Calculated properties

hybrid DFT (HSE06) run on Sr2IrCoSi2 in P-4m2, no. 115 finished: conventional cell volume = 142.5 Å³, number of atoms in the cell = 6
HSEsol+SOC run on TlInSe2O6F2 in Pm, no. 6 finished: conventional cell volume = 181.2 Å³, number of atoms in the cell = 12
DFT (LDA) run on tetragonal TlInSe2 in I4/mcm finished: conventional cell volume = 414.2 Å³, number of formula units Z = 4, volume per atom = 25.89 Å³
DFT (PBE) run on TiYO3 in P3m1, no. 156 finished: conventional cell volume = 60.60 Å³, number of atoms in the cell = 5
hybrid DFT (HSE06) run on Rb2TlLuF6 in P-1 finished: conventional cell volume = 419.6 Å³, number of atoms in the cell = 20
HISS run on Hf2VMo2 in R-3m, no. 166 finished: conventional cell volume (hexagonal axes) = 261.8 Å³, number of atoms in the cell = 15, volume per atom = 17.45 Å³
DFT (r2SCAN) run on ordered Ba0.5Sr0.5HfO3 in Pmma, no. 51 finished: conventional cell volume = 283.2 Å³, number of atoms in the cell = 20
hybrid DFT (HSE06) run on TlGa2AlAs4 in I-42m, no. 121 finished: conventional cell volume (16 atoms) = 392.8 Å³